Calculated properties

r2SCAN meta-GGA run on Li3Nd3W2O12 in Ia-3d finished: vibrational entropy (50 K) = 26 J/(mol K), vibrational entropy (100 K) = 90 J/(mol K), vibrational entropy (200 K) = 238 J/(mol K), vibrational entropy (298 K) = 370 J/(mol K), vibrational entropy (600 K) = 666 J/(mol K), vibrational entropy (1000 K) = 908 J/(mol K)
r2SCAN meta-GGA run on Mn2Ru(CN)6 in P-31m finished: vibrational entropy (50 K) = 20 J/(mol K), vibrational entropy (100 K) = 72 J/(mol K), vibrational entropy (200 K) = 186 J/(mol K), vibrational entropy (298 K) = 280 J/(mol K), vibrational entropy (600 K) = 483 J/(mol K), vibrational entropy (1000 K) = 651 J/(mol K)
r2SCAN meta-GGA run on GeSiS4 in I-4 finished: vibrational entropy (50 K) = 15.0 J/(mol K), vibrational entropy (100 K) = 47.4 J/(mol K), vibrational entropy (200 K) = 107.4 J/(mol K), vibrational entropy (298 K) = 154.8 J/(mol K), vibrational entropy (600 K) = 249.6 J/(mol K), vibrational entropy (1000 K) = 324.0 J/(mol K)
r2SCAN meta-GGA run on LaScS₃ in Pnma finished: vibrational entropy (50 K) = 14.5 J/(mol K), vibrational entropy (100 K) = 47.5 J/(mol K), vibrational entropy (200 K) = 108.5 J/(mol K), vibrational entropy (298 K) = 152.5 J/(mol K), vibrational entropy (600 K) = 235.5 J/(mol K), vibrational entropy (1000 K) = 298.5 J/(mol K)
r2SCAN meta-GGA run on Ba₂CuO₃ in Immm finished: vibrational entropy (50 K) = 16.2 J/(mol K), vibrational entropy (100 K) = 53.4 J/(mol K), vibrational entropy (200 K) = 120.6 J/(mol K), vibrational entropy (298 K) = 171.0 J/(mol K), vibrational entropy (600 K) = 268.8 J/(mol K), vibrational entropy (1000 K) = 343.8 J/(mol K)
r2SCAN meta-GGA run on RhPO₄ in Imma finished: vibrational entropy (50 K) = 3.6 J/(mol K), vibrational entropy (100 K) = 16.2 J/(mol K), vibrational entropy (200 K) = 50.4 J/(mol K), vibrational entropy (298 K) = 83.4 J/(mol K), vibrational entropy (600 K) = 162.6 J/(mol K), vibrational entropy (1000 K) = 231.6 J/(mol K)
r2SCAN+U run on BaFeF₅ in P2₁/c finished: vibrational entropy (50 K) = 18.9 J/(mol K), vibrational entropy (100 K) = 59.5 J/(mol K), vibrational entropy (200 K) = 134.4 J/(mol K), vibrational entropy (298 K) = 191.1 J/(mol K), vibrational entropy (600 K) = 303.8 J/(mol K), vibrational entropy (1000 K) = 390.6 J/(mol K)
r2SCAN+rVV10 run on BaN in C2/m finished: vibrational entropy (50 K) = 10.6 J/(mol K), vibrational entropy (100 K) = 26.6 J/(mol K), vibrational entropy (200 K) = 51.8 J/(mol K), vibrational entropy (298 K) = 69.0 J/(mol K), vibrational entropy (600 K) = 101.4 J/(mol K), vibrational entropy (1000 K) = 126.2 J/(mol K)
r2SCAN meta-GGA run on SmRhSn in P6̄2m finished: vibrational entropy (50 K) = 18.0 J/(mol K), vibrational entropy (100 K) = 51.6 J/(mol K), vibrational entropy (200 K) = 97.5 J/(mol K), vibrational entropy (298 K) = 126.3 J/(mol K), vibrational entropy (600 K) = 177.9 J/(mol K), vibrational entropy (1000 K) = 215.7 J/(mol K)
r2SCAN+rVV10 run on In₃AlSb₄ in P4̄3m finished: vibrational entropy (50 K) = 60.0 J/(mol K), vibrational entropy (100 K) = 138.4 J/(mol K), vibrational entropy (200 K) = 252.0 J/(mol K), vibrational entropy (298 K) = 326.4 J/(mol K), vibrational entropy (600 K) = 462.4 J/(mol K), vibrational entropy (1000 K) = 564.0 J/(mol K)
r2SCAN meta-GGA run on rock-salt ZrC in Fm3̄m finished: vibrational entropy (50 K) = 0.8 J/(mol K), vibrational entropy (100 K) = 6.0 J/(mol K), vibrational entropy (200 K) = 20.4 J/(mol K), vibrational entropy (298 K) = 33.8 J/(mol K), vibrational entropy (600 K) = 63.6 J/(mol K), vibrational entropy (1000 K) = 87.8 J/(mol K); vs measured: standard entropy = 33.3 J/(mol K) (cubic, 298 K)
r2SCAN meta-GGA run on SrCa₂N₂ in P3̄m1 finished: vibrational entropy (50 K) = 14.0 J/(mol K), vibrational entropy (100 K) = 42.0 J/(mol K), vibrational entropy (200 K) = 96.0 J/(mol K), vibrational entropy (298 K) = 137.0 J/(mol K), vibrational entropy (600 K) = 218.0 J/(mol K), vibrational entropy (1000 K) = 280.5 J/(mol K)
r2SCAN+rVV10 run on RbAuBr₂Cl₂ in C2/c finished: vibrational entropy (50 K) = 60.0 J/(mol K), vibrational entropy (100 K) = 125.4 J/(mol K), vibrational entropy (200 K) = 212.4 J/(mol K), vibrational entropy (298 K) = 268.2 J/(mol K), vibrational entropy (600 K) = 370.2 J/(mol K), vibrational entropy (1000 K) = 446.4 J/(mol K)
r2SCAN meta-GGA run on GaZrSbO₆ in P4₂nm finished: vibrational entropy (50 K) = 7.2 J/(mol K), vibrational entropy (100 K) = 32.4 J/(mol K), vibrational entropy (200 K) = 97.2 J/(mol K), vibrational entropy (298 K) = 156.6 J/(mol K), vibrational entropy (600 K) = 288.9 J/(mol K), vibrational entropy (1000 K) = 397.8 J/(mol K)
r2SCAN meta-GGA run on SrBiO₂Cl in Cmcm finished: vibrational entropy (50 K) = 20.0 J/(mol K), vibrational entropy (100 K) = 56.0 J/(mol K), vibrational entropy (200 K) = 112.5 J/(mol K), vibrational entropy (298 K) = 153.5 J/(mol K), vibrational entropy (600 K) = 234.0 J/(mol K), vibrational entropy (1000 K) = 296.5 J/(mol K)
r2SCAN meta-GGA run on YBi₂O₄I in P4/mmm finished: vibrational entropy (50 K) = 30.4 J/(mol K), vibrational entropy (100 K) = 80.8 J/(mol K), vibrational entropy (200 K) = 165.6 J/(mol K), vibrational entropy (298 K) = 230.4 J/(mol K), vibrational entropy (600 K) = 358.4 J/(mol K), vibrational entropy (1000 K) = 457.6 J/(mol K)